First-principles data

Q: What does r2SCAN give for SmAsO4 [I41/a]?
A: The vibrational entropy at 50 K is 6.6 J/(mol K), the vibrational entropy at 100 K is 27.0 J/(mol K), the vibrational entropy at 200 K is 73.2 J/(mol K), the vibrational entropy at 298 K is 112.2 J/(mol K), the vibrational entropy at 600 K is 199.2 J/(mol K) and the vibrational entropy at 1000 K is 271.2 J/(mol K).

Q: What does PET-OMAD-S (machine-learned potential) give for monoclinic LuScTa2O8 [P2]?
A: The linear CTE α_avg (300 K) is 7.138 ppm/°C, the Grüneisen constant γ at room temperature is 1.060, the isobaric heat capacity C_p at room temperature is 234.0 J/(mol K) and the entropy at 298.15 K is 248.4 J/(mol K).

Q: What does PBEsol give for hcp K [P63/mmc] (remark: doubtful)?
A: The linear CTE α_avg (300 K) is 59.04 ppm/°C, the linear thermal expansivity normal to the c-axis at room temperature is 48.49 ppm/°C, the c-axis coefficient of thermal expansion (CTE) at room temperature is 80.12 ppm/°C, the Grüneisen constant γ at room temperature is 1.116, the isobaric heat capacity C_p at room temperature is 26.84 J/(mol K) and the entropy at 298.15 K is 61.43 J/(mol K).
Experimentally, K (Im-3m) has a linear thermal expansion coefficient of 83 10⁻⁶/K, a linear thermal expansion coefficient of 84 10⁻⁶/K (273 to 373 K, mean linear), a Grüneisen parameter of 1.34 (298 K, from thermal expansion data) and a standard entropy of 64.18 J/(mol K) (298.15 K). Experimentally, K (bcc, Im-3m) has a linear thermal expansion coefficient of 83 10⁻⁶/K (293 K) and a heat capacity of 29 J/(mol K) (298 K).

Q: What does PBEsol+DMFT give for orthorhombic La2Fe4AsPN2 [Amm2]?
A: The electronic specific-heat coefficient γ is 98.79 mJ/(mol K²).

Task: estimate the r2SCAN result for Ag9In4 co-doped with Au (11 of 36 Ag sites) and Ga (3 of 16 In sites).
Answer: volumetric change from elements to compound -5.51 %, formation enthalpy -0.116 eV/atom and energy above the convex hull of competing phases 0.028 eV/atom

Q: What does r2SCAN+rVV10 give for ZnGaAlTeSe3 [P1]?
A: The vibrational entropy at 50 K is 33.6 J/(mol K), the vibrational entropy at 100 K is 91.7 J/(mol K), the vibrational entropy at 200 K is 184.1 J/(mol K), the vibrational entropy at 298 K is 246.4 J/(mol K), the vibrational entropy at 600 K is 364.0 J/(mol K) and the vibrational entropy at 1000 K is 452.2 J/(mol K).

Task: estimate the r2SCAN result for cubic SnCuGe [F-43m].
Answer: lowest optical phonon frequency at Γ (imaginary shown as negative) 114.3 cm-1, linear CTE α_avg (300 K) 17.63 ppm/°C, Grüneisen constant γ at room temperature 2.117, isobaric heat capacity C_p at room temperature 75.99 J/(mol K) and entropy at 298.15 K 129.36 J/(mol K)

Task: estimate the r2SCAN result for hexagonal HfNi2Zn3 [P6/mmm].
Answer: E_hull 13 meV/atom, cohesive energy E_c 3.67 eV atom⁻¹, DOS at the Fermi level 0.69 per eV per atom, band-structure Sommerfeld coefficient γ_band 9.72 mJ/(mol K²), mass density 9.86 g/cc and spin-orbit-corrected formation energy per atom -0.322 eV atom⁻¹

Q: What does r2SCAN give for trigonal Ca2Ir12P7 [P-3]?
A: The E_hull is 25 meV/atom, the cohesive energy E_c is 6.07 eV atom⁻¹, the DOS at the Fermi level is 0.51 per eV per atom, the band-structure Sommerfeld coefficient γ_band is 25.2 mJ/(mol K²), the mass density is 14.03 g/cc and the spin-orbit-corrected formation energy per atom is -0.642 eV atom⁻¹.

Task: estimate the PBEsol+DMFT result for tetragonal Mo2WAl [P4/mmm].
Answer: electronic specific-heat coefficient γ 10.128 mJ/(mol K²)

Q: What does r2SCAN+U+rVV10 give for TlCu3Br8 [Pm]?
A: The E_hull is 69 meV/atom, the DOS at the Fermi level is 0.35 per eV per atom, the band-structure Sommerfeld coefficient γ_band is 10.0 mJ/(mol K²), the mass density is 5.31 g/cc and the spin-orbit-corrected formation energy per atom is -0.442 eV atom⁻¹.

Q: What does r2SCAN+rVV10 give for orthorhombic GdSI [Pmmn]?
A: The vibrational entropy at 50 K is 25.2 J/(mol K), the vibrational entropy at 100 K is 55.2 J/(mol K), the vibrational entropy at 200 K is 97.5 J/(mol K), the vibrational entropy at 298 K is 125.4 J/(mol K), the vibrational entropy at 600 K is 176.4 J/(mol K) and the vibrational entropy at 1000 K is 214.2 J/(mol K).

Q: What does PBEsol+DMFT give for tetragonal CoPd4Ga5 [P4/mmm]?
A: The electronic specific-heat coefficient γ is 16.31 mJ/(mol K²).

Q: What does r2SCAN give for tetragonal MnZn8 [I4/mmm]?
A: The E_hull is 24 meV/atom, the cohesive energy E_c is 1.69 eV atom⁻¹, the DOS at the Fermi level is 0.29 per eV per atom, the band-structure Sommerfeld coefficient γ_band is 6.21 mJ/(mol K²) and the mass density is 7.58 g/cc.

Q: What does r2SCAN give for tetragonal Sc4Au5Al [P4/mmm]?
A: The E_hull is 90 meV/atom, the cohesive energy E_c is 4.44 eV atom⁻¹, the DOS at the Fermi level is 0.58 per eV per atom, the band-structure Sommerfeld coefficient γ_band is 13.8 mJ/(mol K²), the mass density is 10.57 g/cc and the spin-orbit-corrected formation energy per atom is -0.793 eV atom⁻¹.

Q: What does r2SCAN give for orthorhombic Zr2MoGe6 [C222]?
A: The E_hull is 102 meV/atom, the cohesive energy E_c is 4.84 eV atom⁻¹, the DOS at the Fermi level is 0.24 per eV per atom, the band-structure Sommerfeld coefficient γ_band is 5.04 mJ/(mol K²) and the mass density is 7.75 g/cc.

Task: estimate the r2SCAN result for beta-monocalcium silicate (CaSiO3) [P-1].
Answer: Cv (T = 50 K) 10.0 J/(mol K), Cv (T = 100 K) 32.5 J/(mol K), Cv (T = 200 K) 66.0 J/(mol K), Cv (T = 298 K) 85.0 J/(mol K), Cv (T = 600 K) 110.0 J/(mol K) and Cv (T = 1000 K) 118.5 J/(mol K)
In experiments on CaSiO3 (P-1), the heat capacity is 85.24 J/(mol K) (β, wollastonite, triclinic, 298 K).

Task: estimate the r2SCAN result for BaIrO3 [P63mc].
Answer: E_hull 10 meV/atom, cohesive energy E_c 5.35 eV atom⁻¹, DOS at the Fermi level 0.49 per eV per atom, band-structure Sommerfeld coefficient γ_band 5.70 mJ/(mol K²), mass density 8.51 g/cc and spin-orbit-corrected formation energy per atom -1.836 eV atom⁻¹
When BaIrO3 (3C) is measured, the Sommerfeld coefficient is 6.85 mJ/(mol K²) (low-temperature specific heat). When BaIrO3 (5H, C2/m) is measured, the density is 9.08 g/cm³ (crystallographic density).

Q: What does PBEsol give for tetragonal Ta2Si (ditantalum silicide) [I4/mcm]?
A: The lowest optical phonon frequency at Γ (imaginary shown as negative) is 109.7 cm-1, the linear CTE α_avg (300 K) is 5.625 ppm/°C, the Grüneisen constant γ at room temperature is 1.619, the isobaric heat capacity C_p at room temperature is 68.67 J/(mol K) and the entropy at 298.15 K is 89.28 J/(mol K).
Experimentally, it has a standard entropy of 105.44 J/(mol K) (298 K).

Task: estimate the r2SCAN result for Sr2YOsO6 [P21/c].
Answer: vibrational entropy at 50 K 17 J/(mol K), vibrational entropy at 100 K 64 J/(mol K), vibrational entropy at 200 K 157 J/(mol K), vibrational entropy at 298 K 232 J/(mol K), vibrational entropy at 600 K 387 J/(mol K) and vibrational entropy at 1000 K 509 J/(mol K)

Task: estimate the r2SCAN result for Mo3B2 [P4/mbm].
Answer: E_hull 21 meV/atom, cohesive energy E_c 6.25 eV atom⁻¹, DOS at the Fermi level 0.47 per eV per atom, band-structure Sommerfeld coefficient γ_band 5.50 mJ/(mol K²) and mass density 9.05 g/cc
Experimentally, it has a density of 9 g/cm³ (tetragonal).

Q: What does PET-OMAD-S (machine-learned potential) give for orthorhombic Li3Sb (trilithium antimonide) [Immm]?
A: The linear CTE α_avg (300 K) is 36.14 ppm/°C, the Grüneisen constant γ at room temperature is 1.660, the isobaric heat capacity C_p at room temperature is 92.60 J/(mol K) and the entropy at 298.15 K is 110.64 J/(mol K).

Q: What does r2SCAN give for orthorhombic La2PtAu3 [Pmm2]?
A: The E_hull is 27 meV/atom, the cohesive energy E_c is 4.90 eV atom⁻¹, the DOS at the Fermi level is 0.59 per eV per atom, the band-structure Sommerfeld coefficient γ_band is 8.28 mJ/(mol K²), the mass density is 12.2 g/cc and the spin-orbit-corrected formation energy per atom is -0.934 eV atom⁻¹.

Q: What does r2SCAN give for orthorhombic Ti2PdC [Cmcm]?
A: The E_hull is 45 meV/atom, the cohesive energy E_c is 6.03 eV atom⁻¹, the DOS at the Fermi level is 0.71 per eV per atom, the band-structure Sommerfeld coefficient γ_band is 6.64 mJ/(mol K²) and the mass density is 6.79 g/cc.